Computed values

Calculations on NaZr2BiTe2 in No. 166 with PET-OMAD-S (machine-learned potential) yield a conventional cell volume (hexagonal axes) of 488.5 Å³ and a number of atoms in the cell of 18.
With HSE06, we obtain for Nb4Co3 in No. 191 a volume of the conventional unit cell (7 atoms) of 99.47 Å³ and a volume per atom of 14.21 Å³.
With GGA-PBEsol, we obtain for LiTi3Co8Si4 in No. 221 a unit cell volume (Z = 1) of 177.4 Å³ and a volume per atom of 11.09 Å³.
With Stillinger-Weber (force field), we obtain for Zn3S2Te in No. 186 a cell volume of 274.6 Å³, a number of formula units Z of 2 and a volume per atom of 22.88 Å³.
With GGA-PBEsol, we obtain for La4SeS3F4 in No. 42 a conventional cell volume of 940.8 Å³ and a number of atoms in the cell of 48.
Calculations on manganese(II) tungstate in No. 13 with r²SCAN yield a volume of the conventional unit cell of 137.8 Å³ and a number of formula units Z of 2.
Calculations on Fe7GaAl4 in No. 164 with r²SCAN yield a volume of the unit cell (12 atoms) of 150.6 Å³.
With PET-OMat-S (machine-learned potential), we obtain for TaNbS5 in No. 38 a volume of the conventional unit cell of 349.6 Å³ and a number of atoms in the cell of 14.
With GGA-PBE, we obtain for ErCrPb in No. 189 a unit cell volume (Z = 3) of 209.3 Å³.
With HSE06, we obtain for Mg6Te5Se in No. 12 a unit cell volume (24 atoms) of 602.8 Å³ and a volume per atom of 25.12 Å³.
With GGA-PBEsol, we obtain for Ag5CdSn2 in Pmm2 a cell volume V (8 atoms) of 150.2 Å³.
Calculations on Cr2SiBi in P4/nmm with r2SCAN+rVV10 yield a cell volume V of 1389 Å³ and a number of formula units Z of 20.
With BEEF-vdW, we obtain for Cs2OsO2F4 in No. 12 a volume of the conventional unit cell of 377.3 Å³, a number of atoms in the cell of 18 and a volume per atom of 20.96 Å³.
With r2SCAN+rVV10, we obtain for Cs3In4Sb4 in I4/mmm a unit cell volume of 841.3 Å³, a number of atoms in the cell of 22 and a volume per atom of 38.24 Å³.
With mBEEF, we obtain for Pd2Sn3 in No. 194 a conventional cell volume of 210.4 Å³ and a number of formula units Z of 2.
Calculations on VAu in No. 51 with vdW-DF yield a cell volume of 65.33 Å³ and a number of atoms in the cell of 4.
With r²SCAN, we obtain for CaZnO2 in No. 166 a cell volume V (hexagonal axes, Z = 3) of 192.8 Å³ and a volume per atom of 16.06 Å³.
Calculations on Pd3Te in No. 82 with r²SCAN yield a unit cell volume (32 atoms) of 556.9 Å³.
Calculations on SrZnSbF in P4/nmm with r2SCAN+rVV10 yield a conventional cell volume (Z = 2) of 171.8 Å³.
With LDA, we obtain for Pb2CdI6 in P-31m a unit cell volume of 328.6 Å³, a number of atoms in the cell of 9 and a volume per atom of 36.51 Å³.
Calculations on zinc hydroxyphosphate in No. 2 with r2SCAN+D4 yield a unit cell volume (18 atoms) of 191.3 Å³.
Calculations on SrMgSn in P63mc with r²SCAN yield a unit-cell volume (Z = 2) of 179.0 Å³.
Calculations on KBiHf2O6 in No. 25 with BLYP yield a unit-cell volume (10 atoms) of 148.5 Å³.
Calculations on ZrCu2Pb in No. 194 with GGA-PBEsol yield a unit cell volume (Z = 2) of 138.0 Å³ and a volume per atom of 17.25 Å³.
With vdW-DF-cx, we obtain for B2 RuGa in Pm-3m a unit cell volume (Z = 1) of 26.92 Å³.
With r2SCAN+U, we obtain for Tl2Ba3Fe3O12 in P1 a unit cell volume of 275.2 Å³ and a number of atoms in the cell of 20.
With GGA-PBEsol, we obtain for WPdNi in No. 63 a unit cell volume (Z = 4) of 159.6 Å³ and a volume per atom of 13.30 Å³.
With r2SCAN+rVV10, we obtain for Sc6Sn2N in P-3m1 a unit cell volume of 178.8 Å³ and a number of atoms in the cell of 9.
With r²SCAN, we obtain for NaInCr4Te8 in No. 216 a unit-cell volume (56 atoms) of 1637 Å³.
Calculations on Mg3Sc6Hf2Te16 in R3m with r2SCAN+rVV10 yield a cell volume (hexagonal axes) of 2562 Å³ and a number of atoms in the cell of 81.
Calculations on Mg2Zn4S5Te in No. 143 with r2SCAN+SOC yield a unit cell volume of 263.5 Å³, a number of atoms in the cell of 12 and a volume per atom of 21.96 Å³.
Calculations on HgAlSbSe in No. 160 with PBEsol+U yield a unit cell volume (hexagonal axes) of 345.9 Å³ and a number of formula units Z of 3.